Simulation summary

[r²SCAN+rVV10] Ca2Sc2Bi2S (I4/mmm): worst-axis ρ_0λ = 87.6 ×10⁻¹⁶ Ω m², degree of spin polarization of the current = 29 %
[DD-r²SCANH] AuAlSSe (I212121), same cell size and shape as AgAlSSe: calculated electronic band gap = 1.88 eV
[r²SCAN with HSE06's shift] melt-quenched amorphous As–Te–Se (22 at.% As, 66 at.% Te and 12 at.% Se) (remark: a learned potential made the glass): index of refraction at 1550 nm = 4.481
[r²SCAN] Sc6P5 (C2/m): 3d-projected local density of states at the Fermi level per eV per scandium atom = 0.40, 3p-projected local density of states at the Fermi level per eV per phosphorus atom = 0.038
[r²SCAN] RuCoGaGe (F-43m), (110) slab, 10.4 Å slab: DOS near E_F (about ±0.2 eV) = 0.458 states/eV per atom
[r²SCAN with HSE06 band edges] β-Ga2O3(001) contacted by holmium (remark: this method failed its lab check; 4f levels left out): n-type SBH = -0.03 eV, p-type SBH = 4.21 eV
[PBEsol] Cr2N (P63/mmc): lowest zone-centre optic mode frequency (negative when imaginary) = 50.86 cm⁻¹
[r²SCAN+rVV10] Mn6GePo4 (P4/n): largest local moment = 4.24 Bohr magnetons, volume magnetization μ_0M = 0.00 T, energy of the lowest non-ferromagnetic order relative to the ferromagnetic state = -241 meV per magnetic atom
[r²SCAN+U] BaCoO2Cl (Cmcm): d_NN(Co–O) = 1.83 Å, d_NN(Ba–O) = 2.73 Å, d_NN(Ba–Cl) = 3.18 Å
[r²SCAN+U] ilmenite-type manganese metagermanate: sum of the elastic compliance constants s11 and s12 at 0 K = 2.46 1/TPa, elastic compliance constant s13 at T = 0 K = -0.96 1/TPa, elastic compliance constant s33 at T = 0 K = 4.64 1/TPa
[r²SCAN] Ra2SrNpO6 (P21/c): energy above hull (E_hull) = 0.0 meV atom⁻¹, cohesive energy per atom = 5.81 eV atom⁻¹, density ρ = 8.14 g/cc, ΔE_f with SOC = -3.226 eV atom⁻¹
[r²SCAN+rVV10] CsRhIrSb2 (I-4m2): average net Bader charge per Cs atom = 0.71 e, average net Bader charge per Rh atom = -0.39 e, average net Bader charge per Ir atom = -0.73 e, average net Bader charge per Sb atom = 0.21 e
[r²SCAN] SrVSeO6 (P-31c), absolute temperature 300 K: single-grain lattice thermal conductivity κ_l (a axis, 100 nm grain) = 4.1 W/m·K, single-grain lattice thermal conductivity κ_l (b axis, 100 nm grain) = 4.1 W/m·K, single-grain lattice thermal conductivity κ_l (c axis, 100 nm grain) = 2.2 W/m·K
[HSE06] Pt2CdZn (P4/mmm): DOS near E_F (about ±0.2 eV) = 0.183 states/eV per atom, average band velocity magnitude at E_F = 13.71 10⁵ m/s
[r²SCAN] Y2AgSn (Amm2): average volume per atom = 26.6 Å^3/atom
[r²SCAN] TbB2C2 (P4/mbm): EFG V_zz (B) = 1.48 ×10²¹ V/m², η_Q(B) = 0.24, B quadrupolar coupling magnitude = 1.45 MHz, position of the highest-frequency peak in the boron NQR spectrum = 0.733 MHz, EFG V_zz (C) = 1.89 ×10²¹ V/m², η_Q(C) = 0.18
[optB88-vdW] NiAs-type SnCu, strained +4.5% in shear between [0001] and [11-20]: calculated electronic band gap = 0.00 eV
[LDA] InBiO4 (Cmmm), -0.75% equibiaxial strain in (001): total energy per atom referenced to zero strain = 1.240 meV atom⁻¹, average in-plane stress (σ_xx + σ_yy)/2 (tensile > 0) = -1.753 GPa
[r²SCAN] KFe2S3 (Cmcm): net spin moment = 0.00 μB per atom
[r²SCAN+U shifted to the HSE06 gap] V2O3 (P-1): long-wavelength refractive index = 2.33, electronic contribution to the dielectric constant = 5.44, index of refraction at 589 nm = 2.55, optical birefringence (λ → ∞) = 0.299, optical anisotropy Δn (589 nm) = 0.514, direct absorption onset at α = 1 μm⁻¹ = 2.46 eV
[r²SCAN] melt-quenched amorphous zirconium aluminum oxide (Al/(Zr+Al) = 0.46) (remark: a learned potential made the glass): ε_s = 16.626
[HSE06] Ba(N3)F (P4/nmm): net spin moment = 0.00 μB per atom
[r²SCAN] CaGe2O5 (P-1): frequency ω of the strongest infrared-active mode = 736 cm⁻¹, intensity of the strongest IR band = 792 km/mol, IR intensity summed over all modes = 5632 km/mol, max. polar LO freq. = 854 cm⁻¹
[r²SCAN] Sc6Rh7Al16 (Fm-3m): elastic constant C11 = 211 GPa, elastic constant C12 = 102 GPa, elastic constant C44 = 94.6 GPa
[r²SCAN] Mn2PdCuSb2 (R3m): 3d orbital population per Mn atom (occupied states) = 5.4, Mn 3d-band center vs. E_F (occupied states) = -3.70 eV, 4d orbital population per Pd atom (occupied states) = 9.4, Pd 4d-band center vs. E_F (occupied states) = -3.99 eV, 3d orbital population per Cu atom (occupied states) = 9.7, Cu 3d-band center vs. E_F (occupied states) = -3.97 eV
[PET-OMat-S (machine-learned potential)] Ti2NbV2Fe (C2/m): lowest zone-centre optic mode frequency (negative when imaginary) = 106.2 cm⁻¹
[r²SCAN] LiTlS (P3m1), strained +3.38% in shear between [0001] and [1-100]: total energy per atom referenced to zero strain = 0.248 meV atom⁻¹, shear stress = 0.090 GPa
[r²SCAN] ZrZn7 (P4/mmm): volume-normalised absorption cross-section of a small spherical particle in water over 400–700 nm = 8.9 μm²/μm³, volume-normalised absorption cross-section of a small spherical particle in water over 700–1350 nm = 4.4 μm²/μm³
[r²SCAN] LaSc2Pd2 (I4/mmm): 5d orbital population per La atom (occupied states) = 2.1, La 5d-band center vs. E_F (occupied states) = -1.77 eV, 4f orbital population per La atom (occupied states) = 0.1, La 4f-band center vs. E_F (occupied states) = -1.72 eV, 3d orbital population per Sc atom (occupied states) = 1.7, Sc 3d-band center vs. E_F (occupied states) = -1.89 eV
[r²SCAN+rVV10] CaGa2As2(10-14)/tetragonal barium titanate (100): work of separation = 1.24 J/m2, shortest film–substrate distance = 2.14 Å, interface dipole (ID) = -0.17 eV
[r²SCAN+rVV10] Cs2Pa2USe6 (C2/m): unscreened plasma frequency = 0.43 eV, Fermi velocity v_F (rms) = 1.09 ×10⁵ m/s, product of resistivity and mean free path = 336 ×10⁻¹⁶ Ω m², smallest principal plasma frequency = 0.32 eV, plasma frequency along the direction where it is highest = 0.53 eV, product of resistivity and electron mean free path along the most favourable axis = 219 ×10⁻¹⁶ Ω m²
[r²SCAN+rVV10] CsTeSe3 (P21/c): G = 9 GPa, Young's modulus (Y) = 23 GPa